DD-RSH-CAM run on InLaGeS4 (P21, No. 4), Zr_La defect (remark: further charges may be stable) finished: (+/-) defect level above the top of the valence band = 1.58 eV, (+/-) defect level below the bottom of the conduction band = 0.88 eV
HSE06 run on Bi2AgSe3Cl (P21/m, No. 11), H_i defect finished: (+/-) defect level above the top of the valence band = 0.89 eV, (+/-) defect level below the bottom of the conduction band = 0.22 eV
r2SCAN+rVV10 with HSE06 band edges run on SnCdSbP (Cc, No. 9), C_P defect finished: acceptor ionization energy (0/-) = 0.02 eV, (0/-) defect level below the bottom of the conduction band = 0.57 eV
HSE06 run on Sr3P6O6N8 (P-3, No. 147), V_N defect, at (x, y, z) = (0.03, 0.33, 0.39), Wyckoff 6g (remark: further charges may be stable) finished: (+/-) defect level above the top of the valence band = 3.14 eV, (+/-) defect level below the bottom of the conduction band = 2.87 eV, (-/2-) defect level above the top of the valence band = 4.53 eV, (-/2-) defect level below the bottom of the conduction band = 1.48 eV, (2-/3-) defect level above the top of the valence band = 4.96 eV, (2-/3-) defect level below the bottom of the conduction band = 1.05 eV
HSE06 run on CdHgO2 (C2/m, No. 12), O_i defect (remark: The perfect crystal gains by a distortion that a defect or a carrier set off in the larger supercell, so it is probably unstable at 0 K, and these numbers are for the undistorted form) finished: (+/0) defect level above the top of the valence band = 0.38 eV, donor ionization energy (+/0) = 1.60 eV
HSE06 run on RuMg2LiH7 (P63/mmc, No. 194), Ru_Mg defect (remark: further charges may be stable) finished: (4+/3+) defect level above the top of the valence band = 0.48 eV, (4+/3+) defect level below the bottom of the conduction band = 4.07 eV, (3+/2+) defect level above the top of the valence band = 1.09 eV, (3+/2+) defect level below the bottom of the conduction band = 3.46 eV, (2+/0) defect level above the top of the valence band = 1.84 eV, (2+/0) defect level below the bottom of the conduction band = 2.71 eV
HSE06 run on YSbSe3 (P21/m, No. 11), Sb_Se defect, on the 2e position, fractional coordinates 0.42, 0.25, 0.34 finished: acceptor ionization energy (0/-) = 0.43 eV, (0/-) defect level below the bottom of the conduction band = 0.91 eV
r²SCAN run on a-La–Si–O (18.2 at.% La, 18.2 at.% Si and 63.6 at.% O), Mg_i defect, mean value for the sites sampled (remark: the same calculation in HSE06 failed its lab check; a learned potential made the glass) finished: (2+/+) defect level above the top of the valence band = 3.91 eV, (+/0) defect level above the top of the valence band = 3.74 eV, (2+/0) defect level above the top of the valence band = 3.83 eV
r2SCAN+rVV10 with HSE06 band edges run on niobium oxide trifluoride (Cmcm, No. 63), Nb_i defect (remark: further charges may be stable) finished: (5+/4+) defect level above the top of the valence band = 3.10 eV
HSE06 run on PdCuSbS3 (P212121, No. 19), H_i defect finished: (+/-) defect level above the top of the valence band = 1.08 eV, (+/-) defect level below the bottom of the conduction band = 0.26 eV
r2SCAN with HSE06 band edges run on MgCa3O4 (Cmmm, No. 65), V_Mg defect finished: (-/2-) defect level above the top of the valence band = 1.33 eV, (-/2-) defect level below the bottom of the conduction band = 4.28 eV
HSE06 run on 4H-SiC (P63mc), P on C's site next to a vacancy of Si (remark: P_C–v_Si(0) can rearrange into a lower defect; P_C–v_Si(-1) can rearrange into a lower defect; P_C–v_Si can rearrange into a lower defect) finished: acceptor ionization energy (0/-) = 1.58 eV, (0/-) defect level below the bottom of the conduction band = 1.56 eV
r²SCAN run on a-Ta–O (28.6 at.% Ta and 71.4 at.% O), Cu_Ta defect, mean value for the sites sampled (remark: the same calculation in HSE06 failed its lab check; a learned potential made the glass) finished: (0/3-) defect level above the top of the valence band = 1.14 eV
r2SCAN+rVV10 with HSE06 band edges run on TlSbP2S6 (P21), S vacancy, site 2a at 0.09 0.7 0.23 finished: (2+/+) defect level above the top of the valence band = 0.63 eV, (2+/+) defect level below the bottom of the conduction band = 2.00 eV, (+/0) defect level above the top of the valence band = 0.66 eV, donor ionization energy (+/0) = 1.98 eV, acceptor ionization energy (0/-) = 2.11 eV, (0/-) defect level below the bottom of the conduction band = 0.52 eV
r2SCAN with HSE06 band edges run on zincblende gallium monoarsenide, Li_Ga defect (remark: further charges may be stable) finished: acceptor ionization energy (0/-) = 0.03 eV, (0/-) defect level below the bottom of the conduction band = 1.32 eV, (-/2-) defect level above the top of the valence band = 0.12 eV, (-/2-) defect level below the bottom of the conduction band = 1.23 eV; vs experiment: GaAs (F-43m): defect level above the valence band 23 meV, or 0.023 eV (for Li, acceptor, one of two levels), defect level above the valence band 0.51 eV (for Li, acceptor), defect level above the valence band 0.05 eV (for Li, acceptor, second of two levels)
r2SCAN+rVV10 with HSE06 band edges run on germanium diphosphide (Pbam, No. 55), S_P defect, at (x, y, z) = (0.16, 0.3, 0), Wyckoff 4g finished: (+/-) defect level above the top of the valence band = 1.47 eV, (+/-) defect level below the bottom of the conduction band = 0.17 eV